r2SCAN+SOC run on trigonal MgZn2N2 (P-3m1), hole transport (remark: The undoped crystal's own electrons and holes change the coefficient by 10 μV/K or more up to 10¹⁸ per cm³ at 600 K and up to 10¹⁹ at 900 K, and the second set's often at heavier doping and lower temperature too. Those values, of which some even have their sign reversed, hang on the gap, and on giving electrons and holes the same relaxation time. r2SCAN usually makes a gap too narrow. HSE06 gives these bands a gap of 1.45 eV) finished: Seebeck coefficient at 600 K (doping 1e+18 per cm³) = 662 μV/K, Seebeck coefficient at 600 K (doping 1e+19 per cm³) = 479 μV/K, Seebeck coefficient at 600 K (doping 1e+20 per cm³) = 283 μV/K, Seebeck coefficient at 600 K (doping 1e+21 per cm³) = 113 μV/K
r2SCAN meta-GGA run on hexagonal TmCd2 (P6/mmm) finished: states at the Fermi level = 0.61 per eV per atom
r2SCAN meta-GGA run on monoclinic La3Pd2Sn4 (C2/m) finished: elastic constant (C44) = 31.8 GPa, elastic constant (C55) = 21.2 GPa, elastic constant (C66) = 50.2 GPa, elastic constant (C15) = -3.3 GPa, elastic constant (C25) = 5.8 GPa, elastic constant (C35) = -11.5 GPa
r2SCAN meta-GGA run on tetragonal Hf2Ni2Sn (P4_2/mnm), (212) face, no spin finished: surface energy = 1.89 J/m2
r2SCAN meta-GGA run on tetragonal Pt2AgIn2 (P4/mbm) finished: interband ε2 (3 eV) = 9.3, interband ε2 (5 eV) = 6.3
r2SCAN+rVV10 run on tetragonal NaTlTe (P4/nmm), (103) face finished: surface energy = 0.36 J/m2
r2SCAN+SOC run on rhombohedral AgAsF6 (R-3), electron transport finished: Seebeck coefficient at 600 K (doping 1e+18 per cm³) = -524 μV/K, Seebeck coefficient at 600 K (doping 1e+19 per cm³) = -328 μV/K, Seebeck coefficient at 600 K (doping 1e+20 per cm³) = -147 μV/K
r2SCAN+SOC run on orthorhombic LaO(NO3) (Pcca), hole transport finished: Seebeck coefficient at 900 K (doping 1e+18 per cm³) = 819 μV/K, Seebeck coefficient at 900 K (doping 1e+19 per cm³) = 621 μV/K, Seebeck coefficient at 900 K (doping 1e+20 per cm³) = 423 μV/K, Seebeck coefficient at 900 K (doping 1e+21 per cm³) = 228 μV/K
r2SCAN+U+rVV10 run on cubic KCu3O4 (Pm-3n) finished: calculated band gap = 0.00 eV
r2SCAN+rVV10 shifted to the HSE06 gap run on triclinic C24H32Br2N4O6 (P-1) finished: refractive index at long wavelengths = 1.72, electronic permittivity = 2.95, refractive index at 589 nm = 1.76, birefringence at long wavelengths = 0.353, birefringence at 589 nm = 0.403, Abbe number = 25
r2SCAN meta-GGA run on pseudowollastonite-type BaGeO3 finished: magnetic moment = 0.00 μB/atom
isotropic Eliashberg theory in r2SCAN run on V4SiC2 (Cmcm) finished: superconducting temperature by isotropic Eliashberg theory = 0.3 K